First-principles data

Calculations on C9H7N7 in Pc with r²SCAN+rVV10 yield a splitting of the top two valence bands of 0.00 eV.